Calculated properties

gadolinium cadmium selenide Gd2CdSe4 (Fd-3m) by r2SCAN+rVV10 → antiferromagnetic ordering temperature 0.74 K, molecular-field ordering temperature 4.5 K, paramagnetic Curie temperature θ_p -14 K, magnon energy bandwidth 0.62 meV
AuBaF6H (P-1) by r²SCAN → electron density-of-states effective mass 8.9 m0, conduction band effective density of states N_c at 300 K 6.6e+20 cm^-3, energy difference between the first and second conduction bands 3.11 eV, valence-band hole effective mass 9.3 m0, density-of-states mass m_d* for holes 14 m0, hole effective density of states (Nv) at 300 K 1.4e+21 cm^-3
AcVAsO6 (P312) by r2SCAN+U → Ac 6d electron count per atom (filled states) 0.9, barycentre of the filled part of the Ac 6d band referenced to the valence band edge E_v -4.18 eV, Ac 5f electron count per atom (filled states) 0.4, barycentre of the filled part of the Ac 5f band referenced to the valence band edge E_v -3.49 eV, V 3d electron count per atom (filled states) 2.9, barycentre of the filled part of the V 3d band referenced to the valence band edge E_v -3.36 eV
Be2FeO10Si2Y2 (P21/c) by r2SCAN+U → elastic shear modulus 92.1 GPa, Young's modulus E 231 GPa, Poisson ratio (ν) 0.26, crystal density 4.39 g/cm^3, bulk modulus B 156 GPa, elastic anisotropy index Aᵁ 0.10; vs experiment: density = 4.44 g/cm³ (gadolinite, calculated from X-ray cell)
elpasolite F6K2LiSc by r²SCAN → ⟨V_Bader⟩(K) 17.8 Å3, ⟨V_Bader⟩(Li) 3.0 Å3, ⟨V_Bader⟩(Sc) 7.9 Å3, ⟨V_Bader⟩(F) 14.5 Å3
P63/mmc Mg (0001)/Fm-3m Co2MnGa (111) junction by r2SCAN+rVV10 → work of separation W_sep 3.02 J/m², shortest film–substrate distance 2.50 Å, work function difference (Mg minus Co2MnGa) -0.408 eV
delta-Eu2O7Si2 (Pnma) by r²SCAN → ΔE_hull 8 meV per atom, cohesive energy 6.21 eV atom⁻¹, crystal density 5.30 g/cm^3; vs experiment: Eu2O7Si2 (type B (triclinic), P-1): density = 5.54 g/cm³ (powder, 293 K, pycnometer)
rubidium potassium chromium oxide RbKCrO3 (P-1) by r2SCAN+U shifted to the HSE06 gap → refractive index for 589 nm light polarised at an angle of 26° to the b-axis 1.76, refractive index (589 nm, 39° from c) 1.90, index of refraction at 589 nm along a principal axis tilted 32° from a 1.92
niobium chloride NbCl5 (P63/mmc) by r2SCAN+D3(BJ) (remark: doubtful) → reciprocal of the direction-averaged inverse hole effective mass 4.338 m0
titanium nickel arsenide Ti3Ni4As4 (I-42m) by r²SCAN → CBM effective mass 1.60 m0
cobalt indium silicide CoInSi (P21/m) by MACE-MPA-0 (machine-learned potential) → VRH shear modulus G 47.66 GPa, isotropic Young's modulus in the Voigt–Reuss–Hill (VRH) scheme 123.5 GPa, isotropic Poisson ratio (VRH) 0.296, speed of sound (longitudinal, polycrystalline) 4.794 km s⁻¹, shear sound speed (polycrystalline) 2.581 km s⁻¹, Debye temperature from elastic constants 343.2 K
TcH3C2O2Cl2 (P-1) by r2SCAN+rVV10 → theoretical smallest direct gap 1.65 eV
indium tin sulfide In4SnS8 (R3m), hole carriers by r2SCAN + SOC (remark: The undoped crystal's own electrons and holes change the coefficient by 10 μV/K or more up to 10¹⁸ per cm³ at 600 K and up to 10¹⁹ at 900 K, and the second set's often at heavier doping and lower temperature too. Those values, of which some even have their sign reversed, hang on the gap, and on giving electrons and holes the same relaxation time. r2SCAN usually makes a gap too narrow. HSE06 gives these bands a gap of 1.26 eV) → 600 K Seebeck coefficient when doped to 1e+18 carriers per cubic centimeter 704 uV/K, 600 K Seebeck coefficient when doped to 1e+19 carriers per cubic centimeter 597 uV/K, 600 K Seebeck coefficient when doped to 1e+20 carriers per cubic centimeter 400 uV/K, 600 K Seebeck coefficient when doped to 1e+21 carriers per cubic centimeter 203 uV/K
CaSc2In9 (P4/mmm), neutral H interstitial, 24-atom cell, from the pure elements by GGA-PBEsol → defect formation energy 0.40 eV
C25H32N2O7 (P1) by r2SCAN+rVV10 → electron effective mass at 3° from the a axis 49 m0
Nb5W4Mo intermetallic (P4/mmm), (110)-oriented surface, film thickness 9.1 Å by HSE → E_vac − E_F 4.71 eV